First-principles data

Compound	Space group	Method	Magnetic moment [μ_B/atom]
Y$_3$Pt$_7$Be$_2$	R$\bar{3}$m	DFT (PBE)	0.00